AlN [Cmc21] by DFT (r2SCAN) → total magnetic moment per formula unit 0.00 μB
O3-KCrS2 by DFT (r2SCAN) (remark: the magnetic order is undecided) → total magnetic moment per formula unit 3.0 μB
KV4O10 [Cmcm] by DFT-PBE (remark: in its own antiferromagnetic order) → total magnetic moment per formula unit 0.00 μB
Ni3RhPt4 [I4/mmm] by DFT (r2SCAN) → total magnetic moment per formula unit 4.94 μB
SrCa2Br6 [P-31m] by DFT-PBE → total magnetic moment per formula unit 0.00 μB
rock-salt ScP [Fm-3m] by r2SCAN+rVV10 → total magnetic moment per formula unit 0.00 μB
Gd3NCl6 [P-1] by r2SCAN+rVV10 (remark: the magnetic order is undecided) → total magnetic moment per formula unit 7.0 μB
Sr3Bi2Se6 [R-3m] by r2SCAN+rVV10 → total magnetic moment per formula unit 0.00 μB
NaCl-type SnS by DFT (r2SCAN) → total magnetic moment per formula unit 0.00 μB
BeB2C2 [Pmmn] by DFT (r2SCAN) → total magnetic moment per formula unit 0.00 μB
Ca4SnBi4 [Cmce] by DFT (r2SCAN) → total magnetic moment per formula unit 0.00 μB
BaMg2(PO4)2 [P-3] by DFT (r2SCAN) → total magnetic moment per formula unit 0.00 μB
LaOI [P4/nmm] by r2SCAN+D4 → total magnetic moment per formula unit 0.00 μB
KTh2C2Te2 [C2/m] by r2SCAN+rVV10 → total magnetic moment per formula unit 0.00 μB
Zr2TiCo6P6 [Fmmm] by DFT (r2SCAN) (remark: another spin order may be lower) → total magnetic moment per formula unit 4.02 μB
Ta2VRe [P4/mmm] by DFT (r2SCAN) → total magnetic moment per formula unit 0.00 μB
NaCl-type CrTe by DFT (r2SCAN) → total magnetic moment per formula unit 4.0 μB
Mn2TiSe3 [Pm] by r2SCAN+rVV10 → total magnetic moment per formula unit 0.00 μB
Na6Mn2C2AsPO14 [Pm] by hybrid DFT (HSE06) (remark: another spin order may be lower) → total magnetic moment per formula unit 10.00 μB
Cu2Ge3O8 [C2/m] by SOGGA (remark: not the ground state) → total magnetic moment per formula unit 2.00 μB
NaLa16Cu15Sb32 [I-42m] by r2SCAN+rVV10 → total magnetic moment per formula unit 0.00 μB
Ca2RhCu3 [R-3m] by DFT (r2SCAN) → total magnetic moment per formula unit 0.00 μB
NpGa6 [P4/mmm] by hybrid DFT (HSE06) → total magnetic moment per formula unit 0.00 μB
Ba2GaTaO6 [Fm-3m] by DFT (r2SCAN) → total magnetic moment per formula unit 0.00 μB
YFeF6 [C2/m] by HISS (remark: other calculations of this phase find no net moment) → total magnetic moment per formula unit 5.00 μB
BaRhB [P4/nmm] by r2SCAN+rVV10 → total magnetic moment per formula unit 0.00 μB
Cd3(SO4)F4 [P-3] by HSE06+D3 → total magnetic moment per formula unit 0.00 μB
KTaSe3 [Pnma] by r2SCAN+rVV10 → total magnetic moment per formula unit 0.00 μB
Co2TeO6 [P42/mnm] by r2SCAN+rVV10 → total magnetic moment per formula unit 0.00 μB
RbCrS2O6 [P63mc] by PBE+U (remark: another spin order may be lower) → total magnetic moment per formula unit 3.0 μB
Tl2BrCl [R-3m] by r2SCAN+rVV10 → total magnetic moment per formula unit 0.00 μB
K2Li2TlHg2VS8 [P222] by DFT (r2SCAN) → total magnetic moment per formula unit 0.00 μB